Computed values

DFT-HSE06 predicts that monoclinic Mg₂Mn₃O₈ (#12) has a largest magnitude of the magnetisation integrated over one Mn-centred atomic sphere of 2.65 Bohr magnetons.